{"compound": "hexagonal Nb5P6", "space_group": "No. 193", "method": "rVV10", "cell volume [Å³]": 387.6, "number of atoms in the cell": 22}
{"compound": "antifluorite Li2Te", "space_group": "Fm-3m", "method": "r2SCAN meta-GGA", "volume of the conventional unit cell [Å³]": 278.3, "number of formula units Z": 4}
{"compound": "Li2TaNbO6", "space_group": "R-3", "method": "GGA-PBE", "unit cell volume (hexagonal axes, 30 atoms) [Å³]": 325.4}
{"compound": "trigonal V2W2STe7", "space_group": "No. 156", "method": "rev-vdW-DF2", "conventional cell volume [Å³]": 290.5, "number of formula units Z": 1, "volume per atom [Å³]": 24.21}
{"compound": "MgPt4PdSb", "space_group": "P4/mmm", "method": "r²SCAN+SOC", "unit cell volume [Å³]": 118.1, "number of formula units Z": 1}
{"compound": "rhombohedral RhSr3NaO6", "space_group": "No. 167", "method": "r2SCAN meta-GGA", "volume of the conventional unit cell (hexagonal axes) [Å³]": 918.7, "number of atoms in the cell": 66}
{"compound": "tetragonal AlV2", "space_group": "No. 139", "method": "TPSS", "cell volume (Z = 2) [Å³]": 83.79, "volume per atom [Å³]": 13.96}
{"compound": "trigonal In4Au2Cu2AgPd3", "space_group": "No. 156", "method": "SevenNet-0 (machine-learned potential)", "unit-cell volume (Z = 1) [Å³]": 210.1}